| Formula | Symmetry | Method | Remark | Result |
|---|---|---|---|---|
| W7MoSe16 | P-6m2 | r2SCAN+rVV10 | - | volume of the unit cell (24 atoms) 497.3 Å³; volume per atom 20.72 Å³ |
| CsKPdSi2 | P-6m2 | hybrid DFT (HSE06) | - | volume of the unit cell 208.7 Å³; number of formula units Z 1 |
| NaCa$_4$Ta$_3$O$_{12}$ | Im$\bar{3}$m, #229 | MACE-MPA-0 (machine-learned potential) | - | volume of the unit cell (40 atoms) 534.0 Å³; volume per atom 13.35 Å³ |
| CoCu$_2$Al | R$\bar{3}$m, #166 | EAM (force field) | - | volume of the unit cell (hexagonal axes, 12 atoms) 153.8 Å³; volume per atom 12.82 Å³ |
| rock salt ScBi | - | DFT (PBEsol) | - | volume of the unit cell (Z = 4) 209.9 Å³ |
| Y$_3$PdCu | R3, #146 | revTPSS | - | volume of the unit cell (hexagonal axes, 45 atoms) 1069 Å³ |
| Sr$_2$Bi$_2$O$_2$Te$_3$ | C2/m, #12 | HISS | - | volume of the unit cell (18 atoms) 510.9 Å³ |
| NH4(C2HO4)(C2H2O4)·2H2O | P-1 | r2SCAN+rVV10 | - | volume of the unit cell 434.2 Å³; number of formula units Z 2; volume per atom 8.350 Å³ |
| Pt$_5$GeP | P4/mmm, #123 | DFT (r2SCAN) | - | volume of the unit cell (7 atoms) 107.2 Å³ |
| CsCl-type RuSi | - | DFT (PBE) | - | volume of the unit cell 25.32 Å³; number of atoms in the cell 2 |
| Pb$_3$SrO$_4$ | Cmmm, #65 | optB88-vdW | - | volume of the unit cell 287.4 Å³; number of atoms in the cell 16 |
| MgPt$_7$ | Fm$\bar{3}$m, #225 | DFT (r2SCAN) | - | volume of the unit cell 487.0 Å³; number of atoms in the cell 32 |
| Co$_2$IrNi$_3$GeSi$_5$ | Pmm2, #25 | MACE-MPA-0 (machine-learned potential) | - | volume of the unit cell 145.2 Å³; number of formula units Z 1 |
| stannite-type Cu$_2$MnGeTe$_4$ | - | r2SCAN+rVV10 | - | volume of the unit cell 438.7 Å³; number of atoms in the cell 16 |
| LiInSeTe | R3m | vdW-DF-C09 | - | volume of the unit cell (hexagonal axes) 354.9 Å³; number of atoms in the cell 12 |
| CuSe$_2$ | R$\bar{3}$m, #166 | DFT (PBEsol) | - | volume of the unit cell (hexagonal axes, 9 atoms) 180.5 Å³ |
| TiAsTe | C2/m, #12 | BEEF-vdW | - | volume of the unit cell 249.4 Å³; number of formula units Z 4 |
| α-V$_2$O$_5$ | - | MACE-MPA-0 (machine-learned potential) | doubtful: it relaxed to a cell whose proportions differ from the given one's by over 8% | volume of the unit cell 200.8 Å³; number of atoms in the cell 14; volume per atom 14.34 Å³ |
| TaTi$_2$Si$_2$C$_5$ | P3m1, #156 | SOGGA11 | - | volume of the unit cell (Z = 1) 123.1 Å³ |
| Ca3Al2Si3O12 | Ia-3d | PBEsol, at 300 K with vibrations, on the crystal relaxed again in that | - | volume of the unit cell (160 atoms) 1680 Å³ |
| AlIn3P2AsSb | Cm | DFT (PBEsol) | - | volume of the unit cell 860.3 Å³; number of formula units Z 4 |
| Ca3HfP2Se2 | R-3m | r2SCAN+rVV10 | - | volume of the unit cell (hexagonal axes, 48 atoms) 1104 Å³ |
| Sn$_2$SSe | R$\bar{3}$m, #166 | DFT (PBE) | - | volume of the unit cell (hexagonal axes) 316.6 Å³; number of atoms in the cell 12 |
| Nb3In | P4/mmm | DFT-LDA | - | volume of the unit cell (Z = 1) 72.44 Å³ |